Simulation summary

When free holes in CoGeS in P21/c is calculated with r2SCAN + SOC (remark: The undoped crystal's own electrons and holes change the coefficient by 10 μV/K or more up to 10¹⁸ per cm³ at 300 K, up to 10²⁰ at 600 K and up to 10²⁰ at 900 K, and the second set's often at heavier doping and lower temperature too. Those values hang on the gap, and on giving electrons and holes the same relaxation time. r2SCAN usually makes a gap too narrow. HSE06 gives these bands a gap of 0.39 eV), the Seebeck coefficient at 600 K (doping 1e+18 per cm³) is 151 μV/K, the Seebeck coefficient at 600 K (doping 1e+19 per cm³) is 174 μV/K, the Seebeck coefficient at 600 K (doping 1e+20 per cm³) is 222 μV/K and the Seebeck coefficient at 600 K (doping 1e+21 per cm³) is 97 μV/K.
When C4H9Br3FMnN in P21 is calculated with r2SCAN+rVV10, the mean Bader basin volume (N) is 10.8 Å³, the mean Bader basin volume (H) is 5.4 Å³, the mean Bader basin volume (Mn) is 12.1 Å³, the mean Bader basin volume (C) is 8.1 Å³, the mean Bader basin volume (Br) is 35.7 Å³ and the mean Bader basin volume (F) is 15.0 Å³.
We ran r2SCAN + SOC on Ba2Se4Te in P21/m and found that its valence spin splitting is 0.00 meV, its valence spin splitting coefficient α is 0.00 eV Å, its conduction spin splitting is 0.00 meV and its conduction spin splitting coefficient α is 0.00 eV Å.
When Nb2Ti2CN3 in P2/m is calculated with DFT (PBEsol) (remark: without LO-TO splitting), the highest zone-center phonon frequency is 753 cm⁻¹.
We ran r2SCAN meta-GGA on LiNbO3-type zinc metatitanate and found that its computed least direct gap is 3.34 eV. Experiment gives ZnTiO3 (R-3) a band gap of 3.06 eV.
We ran r2SCAN meta-GGA on Co4Si (110) in I4/m (top layer a half-occupied layer of Si, then Co) and found that its surface energy is 2.3 J/m².
We ran r2SCAN meta-GGA on AgAlCuZr in F-43m and found that its unscreened plasma energy of free electrons is 5.24 eV, its lowest plasmon is 14.25 eV, its interband onset is 0.50 eV, its plasmonic quality −ε1/ε2 at 633 nm is 0.03, its sunlight absorbed by an opaque piece is 49 % and its daylight through a 10 nm film is 35 %.
We ran r2SCAN meta-GGA on the (100) surface of Mg3SbN in Pm-3m (remark: may be polar) and found that its surface energy is 1.2 J/m².
When Au3Mn2 in C2/m is calculated with r2SCAN meta-GGA, the states at Fermi level with spin-orbit coupling is 0.29 per eV per atom.
When Au2BaGaGe in I-4m2 is calculated with r2SCAN meta-GGA, the resistivity times mean free path along worst axis is 34.0 ×10⁻¹⁶ Ω m².
When Ga3Pd2Y in Cmcm is calculated with r2SCAN meta-GGA, the interband ε2 (0.5 eV) is 57, the interband ε2 (0.75 eV) is 44, the interband ε2 (1 eV) is 32, the interband ε2 (1.25 eV) is 27, the interband ε2 (1.5 eV) is 22 and the interband ε2 (2 eV) is 16.
We ran r2SCAN meta-GGA on Au2BiZn in P21/m and found that its mean Bader basin volume (Au) is 22.0 Å³, its mean Bader basin volume (Zn) is 12.9 Å³ and its mean Bader basin volume (Bi) is 24.7 Å³.